Computed values

| formula | space group | case | functional | mean isomer shift δ with respect to EuF3 [mm/s] |
|---|---|---|---|---|
| RhOsEuB2 | No. 22 | europium-151 Mössbauer spectra | r2SCAN | -6.2 |